First-principles data

When SnS₃ (space group P4/mmm, #123) is calculated with HSE06 (remark: doubtful), the density of states N(E) averaged over approximately E_F ± 0.2 eV is 0.423 states/eV per atom and the mean magnitude of the group velocity on the Fermi surface is 9.392 10⁵ m/s. When HgSnSeTe (space group R3m, #160) is calculated with vdW-DF3-opt2, the density of states N(E) averaged over approximately E_F ± 0.2 eV is 0.415 states/eV per atom and the mean magnitude of the group velocity on the Fermi surface is 7.560 10⁵ m/s. When Pt2CuGa (space group I4/mmm) is calculated with LDA, the density of states N(E) averaged over approximately E_F ± 0.2 eV is 0.249 states/eV per atom and the mean magnitude of the group velocity on the Fermi surface is 9.680 10⁵ m/s. We ran PBEsol on Y₂MnFe₃Ge₄ (space group C222, #21) and found that its density of states N(E) averaged over approximately E_F ± 0.2 eV is 0.891 states/eV per atom, its electron spin polarization in an energy window around E_F is -50.34 % and its max. atomic spin moment m_s is 2.215 Bohr magnetons. We ran HSEsol on the (101) facet of Pd₅AgZn₄ (space group P4/mmm, #123) (11.4 Å thick film) and found that its density of states N(E) averaged over approximately E_F ± 0.2 eV is 0.223 states/eV per atom. When Mn₃FeNi₂ (space group P4/mmm, #123) is calculated with vdW-DF-cx (remark: doubtful: the cells may be in different spin or electronic states, so their differences needn't come from the stated change), the density of states N(E) averaged over approximately E_F ± 0.2 eV is 0.921 states/eV per atom, the electron spin polarization in an energy window around E_F is -20.27 % and the max. atomic spin moment m_s is 3.450 Bohr magnetons. We ran PBEsol on CaNbP₂ (space group R3̄m, #166) and found that its density of states N(E) averaged over approximately E_F ± 0.2 eV is 0.539 states/eV per atom, its mean magnitude of the group velocity on the Fermi surface is 3.944 10⁵ m/s, its G_H is 62.19 GPa, its Hill-averaged Young's modulus is 155.3 GPa, its elastic constant C11 is 183.7 GPa and its elastic constant C12 is 45.88 GPa. We ran HSE06 on a (101̄0)-oriented slab of Mo₂Zn (~12 Å thick ({211} of the parent cubic lattice), outermost Mo replaced by Al) and found that its density of states N(E) averaged over approximately E_F ± 0.2 eV is 0.248 states/eV per atom. We ran r2SCAN on Zr₂PdIrCu₂In₂ (space group P4̄m2, #115) and found that its density of states N(E) averaged over approximately E_F ± 0.2 eV is 0.510 states/eV per atom. When Sc₄RuCo (space group P4/mmm, #123) ((001) plane strained biaxially by +1.5%, remaining dimensions unchanged) is calculated with r2SCAN, the density of states N(E) averaged over approximately E_F ± 0.2 eV is 0.388 states/eV per atom, the electron spin polarization in an energy window around E_F is 59.40 % and the max. atomic spin moment m_s is 1.369 Bohr magnetons. We ran r2SCAN+rVV10 on the (100) facet of Mn₂Pd₆Ag (space group C2/m, #12) (8.2 Å thick film) (remark: not the ground state) and found that its density of states N(E) averaged over approximately E_F ± 0.2 eV is 0.620 states/eV per atom, its electron spin polarization in an energy window around E_F is -20.70 % and its max. atomic spin moment m_s is 4.397 Bohr magnetons. When ZrS (space group P4/nmm) is calculated with LDA, the density of states N(E) averaged over approximately E_F ± 0.2 eV is 0.580 states/eV per atom and the mean magnitude of the group velocity on the Fermi surface is 5.899 10⁵ m/s. When ScZr₃C (space group Pm3̄m, #221) (constrained to the ScZr₃O lattice) is calculated with LDA (remark: doubtful), the density of states N(E) averaged over approximately E_F ± 0.2 eV is 0.888 states/eV per atom. We ran r2SCAN on TaN (space group Pm3̄m, #221) (constrained to the WN lattice) and found that its density of states N(E) averaged over approximately E_F ± 0.2 eV is 0.646 states/eV per atom, its Drude plasma energy ħω_p averaged over directions is 5.367 eV and its direction-averaged ρλ is 7.625 10⁻¹⁶ Ω m². We ran MS-PBEl on TiGa (space group Amm2) and found that its density of states N(E) averaged over approximately E_F ± 0.2 eV is 0.853 states/eV per atom. When the (100) facet of Cu₄As (space group I4/m, #87) (8.7 Å thick film) is calculated with PBEsol, the density of states N(E) averaged over approximately E_F ± 0.2 eV is 0.353 states/eV per atom.